[r²SCAN] Ba3GaO5 (I4/mcm): plasma frequency = 1.30 eV, rms Fermi velocity = 1.35 ×10⁵ m/s, resistivity times mean free path = 44.5 ×10⁻¹⁶ Ω m², lowest plasma frequency = 0.80 eV, highest plasma frequency = 1.49 eV, resistivity times mean free path along best axis = 36.9 ×10⁻¹⁶ Ω m²
[r2SCAN+rVV10] La7CuBr12 (R-3): plasma frequency = 1.05 eV, rms Fermi velocity = 1.78 ×10⁵ m/s, resistivity times mean free path = 91.4 ×10⁻¹⁶ Ω m², lowest plasma frequency = 0.54 eV, highest plasma frequency = 1.65 eV, resistivity times mean free path along best axis = 41.5 ×10⁻¹⁶ Ω m²